We ran r2SCAN on trigonal MgScNpO$_{6}$ (space group P$\bar{3}$1c, No. 163) and found that its energy separation between the two lowest conduction bands is 0.00 eV, its effective mass of a hole (m*$_{h}$) is 3.5 m0, its m$_{h}$* (DOS) is 4.6 m0, its effective density of states at the valence band edge at 300 K is 2.5e+20 cm⁻³ and its energy spacing of the two uppermost valence bands is 0.21 eV.